DFT results

With HSE06 with r2SCAN's spin-orbit shift, we obtain for ZrSSe on PtSeTe (remark: unreliable, as it has next to no gap) a calculated lower sheet's gap of 1.13 eV and a calculated upper sheet's gap of 1.38 eV.